r2SCAN gives SrF4 in C2/m a density-of-states mass of conduction electrons of 28 m_e, a NC (300 K) of 3.7e+21 cm^-3, a hole effective mass of 2.0 m_e, a DOS effective mass m*_DOS (holes) of 8.9 m_e, a 300 K effective density of valence-band states NV of 6.7e+20 cm^-3 and a valence-band separation Ev1 − Ev2 of 0.11 eV.
r2SCAN+U gives Ba2LaCr2TaO8 in P4/mmm a density-of-states mass of conduction electrons of 1.1 m_e, a NC (300 K) of 2.8e+19 cm^-3, an energy separation to the next conduction band of the same spin of 1.69 eV, a hole effective mass of 1.9 m_e, a DOS effective mass m*_DOS (holes) of 4.1 m_e and a 300 K effective density of valence-band states NV of 2.1e+20 cm^-3.
r2SCAN+U gives NiH2F6 in C2/c a density-of-states mass of conduction electrons of 38 m_e, a NC (300 K) of 5.8e+21 cm^-3, an energy separation to the next conduction band of the same spin of 0.00 eV, a hole effective mass of 21 m_e, a DOS effective mass m*_DOS (holes) of 14 m_e and a 300 K effective density of valence-band states NV of 1.3e+21 cm^-3.
r2SCAN gives BaMg2F8 in C2/m a density-of-states mass of conduction electrons of 17 m_e, a NC (300 K) of 1.8e+21 cm^-3, a hole effective mass of 5.0 m_e, a DOS effective mass m*_DOS (holes) of 7.8 m_e, a 300 K effective density of valence-band states NV of 5.5e+20 cm^-3 and a valence-band separation Ev1 − Ev2 of 0.25 eV.
r2SCAN predicts that CaNb2S4 in Pbcm has a density-of-states mass of conduction electrons of 1.4 m_e, a NC (300 K) of 4e+19 cm^-3, a ΔE to next CB of 0.00 eV, a hole effective mass of 0.60 m_e, a DOS effective mass m*_DOS (holes) of 0.60 m_e and a 300 K effective density of valence-band states NV of 1.2e+19 cm^-3.
r2SCAN+rVV10 gives Ba2SrIn2As4 in C2/m a density-of-states mass of conduction electrons of 0.46 m_e, a NC (300 K) of 7.7e+18 cm^-3, a ΔE to next CB of 0.56 eV, a hole effective mass of 0.63 m_e, a DOS effective mass m*_DOS (holes) of 1.2 m_e and a 300 K effective density of valence-band states NV of 3.3e+19 cm^-3.
r2SCAN+rVV10 predicts that C20H26N4O6 in P-1 has a density-of-states mass of conduction electrons of 7.1 m_e, a NC (300 K) of 4.8e+20 cm^-3, a ΔE to next CB of 0.94 eV, a hole effective mass of 4.6 m_e, a DOS effective mass m*_DOS (holes) of 8.9 m_e and a 300 K effective density of valence-band states NV of 6.7e+20 cm^-3.
r2SCAN+rVV10 gives FrCuPuTe3 in Cmcm a density-of-states mass of conduction electrons of 13 m_e, a NC (300 K) of 1.2e+21 cm^-3, an energy separation to the next conduction band of the same spin of 0.00 eV, a hole effective mass of 2.8 m_e, a DOS effective mass m*_DOS (holes) of 3.8 m_e and a 300 K effective density of valence-band states NV of 1.9e+20 cm^-3.
r2SCAN gives Bi2GeO5 in Pnma a density-of-states mass of conduction electrons of 0.76 m_e, a NC (300 K) of 1.6e+19 cm^-3, a ΔE to next CB of 0.01 eV, a hole effective mass of 1.4 m_e, a DOS effective mass m*_DOS (holes) of 3.7 m_e and a 300 K effective density of valence-band states NV of 1.8e+20 cm^-3.
r2SCAN+rVV10 predicts that RbIrCl6 in R-3m has a density-of-states mass of conduction electrons of 12 m_e, a NC (300 K) of 1.1e+21 cm^-3, an energy separation to the next conduction band of the same spin of 0.00 eV, a hole effective mass of 34 m_e, a DOS effective mass m*_DOS (holes) of 22 m_e and a 300 K effective density of valence-band states NV of 2.5e+21 cm^-3.
r2SCAN gives NdCdPO in R-3m a density-of-states mass of conduction electrons of 2.8 m_e, a NC (300 K) of 1.2e+20 cm^-3, a ΔE to next CB of 0.55 eV, a hole effective mass of 0.50 m_e, a DOS effective mass m*_DOS (holes) of 1.2 m_e and a 300 K effective density of valence-band states NV of 3.2e+19 cm^-3.
r2SCAN+U+rVV10 predicts that K6NiBr8 in Fm-3m has a density-of-states mass of conduction electrons of 4.8 m_e, a NC (300 K) of 2.7e+20 cm^-3, an energy separation to the next conduction band of the same spin of 0.00 eV, an energy distance to the bottom of the conduction band of opposite spin of 1.27 eV, a hole effective mass of 11 m_e and a DOS effective mass m*_DOS (holes) of 8.8 m_e.
r2SCAN+U gives V4O3F9 in P1 a density-of-states mass of conduction electrons of 6.0 m_e, a NC (300 K) of 3.7e+20 cm^-3, an energy separation to the next conduction band of the same spin of 0.30 eV, an energy distance to the bottom of the conduction band of opposite spin of 1.04 eV, a hole effective mass of 5.1 m_e and a DOS effective mass m*_DOS (holes) of 6.0 m_e.
r2SCAN predicts that Ba2Cu2PuS5 in C2/m has a density-of-states mass of conduction electrons of 15 m_e, a NC (300 K) of 1.4e+21 cm^-3, an energy separation to the next conduction band of the same spin of 0.00 eV, a hole effective mass of 1.5 m_e, a DOS effective mass m*_DOS (holes) of 1.9 m_e and a 300 K effective density of valence-band states NV of 6.6e+19 cm^-3.
r2SCAN+rVV10 gives Tl2AcBiS4 in P2/m a density-of-states mass of conduction electrons of 0.30 m_e, a NC (300 K) of 4.2e+18 cm^-3, a ΔE to next CB of 0.47 eV, a hole effective mass of 0.49 m_e, a DOS effective mass m*_DOS (holes) of 0.48 m_e and a 300 K effective density of valence-band states NV of 8.3e+18 cm^-3.
r2SCAN gives cubic Rb2GeF6 in Fm-3m a density-of-states mass of conduction electrons of 0.63 m_e, a NC (300 K) of 1.2e+19 cm^-3, a ΔE to next CB of 3.41 eV, a hole effective mass of 15 m_e, a DOS effective mass m*_DOS (holes) of 31 m_e and a 300 K effective density of valence-band states NV of 4.3e+21 cm^-3.
r2SCAN+rVV10 predicts that Sc3OCl7 in P3m1 has a density-of-states mass of conduction electrons of 7.5 m_e, a NC (300 K) of 5.2e+20 cm^-3, a ΔE to next CB of 0.00 eV, a hole effective mass of 3.9 m_e, a DOS effective mass m*_DOS (holes) of 16 m_e and a 300 K effective density of valence-band states NV of 1.5e+21 cm^-3.
r2SCAN gives CaSc2HfO6 in R3 a density-of-states mass of conduction electrons of 13 m_e, a NC (300 K) of 1.2e+21 cm^-3, a ΔE to next CB of 0.01 eV, a hole effective mass of 3.4 m_e, a DOS effective mass m*_DOS (holes) of 7.9 m_e and a 300 K effective density of valence-band states NV of 5.5e+20 cm^-3.
r2SCAN+U gives KLaFeAmO6 in F-43m a density-of-states mass of conduction electrons of 2.5 m_e, a NC (300 K) of 9.9e+19 cm^-3, an energy separation to the next conduction band of the same spin of 0.90 eV, an energy distance to the bottom of the conduction band of opposite spin of 1.01 eV, a hole effective mass of 2.4 m_e and a DOS effective mass m*_DOS (holes) of 3.7 m_e.
r2SCAN gives CsRh2F7 in C2/c a density-of-states mass of conduction electrons of 6.6 m_e, a NC (300 K) of 4.3e+20 cm^-3, a ΔE to next CB of 0.19 eV, a hole effective mass of 14 m_e, a DOS effective mass m*_DOS (holes) of 14 m_e and a 300 K effective density of valence-band states NV of 1.3e+21 cm^-3.
r2SCAN+rVV10 gives Cs2PdBr2Cl2 in Cmmm a density-of-states mass of conduction electrons of 2.3 m_e, a NC (300 K) of 8.8e+19 cm^-3, a ΔE to next CB of 3.45 eV, a hole effective mass of 7.8 m_e, a DOS effective mass m*_DOS (holes) of 5.8 m_e and a 300 K effective density of valence-band states NV of 3.5e+20 cm^-3.
r2SCAN predicts that Mg2ZnMoN4 in I-42m has a density-of-states mass of conduction electrons of 0.75 m_e, a NC (300 K) of 1.6e+19 cm^-3, a ΔE to next CB of 1.16 eV, a hole effective mass of 1.3 m_e, a DOS effective mass m*_DOS (holes) of 3.4 m_e and a 300 K effective density of valence-band states NV of 1.5e+20 cm^-3.
r2SCAN+rVV10 predicts that ordered Hg0.5Cd0.5Te in P3m1 has a density-of-states mass of conduction electrons of 0.030 m_e, a NC (300 K) of 1.3e+17 cm^-3, a ΔE to next CB of 1.28 eV, a hole effective mass of 0.72 m_e, a DOS effective mass m*_DOS (holes) of 1.1 m_e and a 300 K effective density of valence-band states NV of 2.9e+19 cm^-3.
r2SCAN+rVV10 predicts that K2Yb2BiP in P4mm has a density-of-states mass of conduction electrons of 0.79 m_e, a NC (300 K) of 1.7e+19 cm^-3, a ΔE to next CB of 0.35 eV and a valence-band separation Ev1 − Ev2 of 0.00 eV.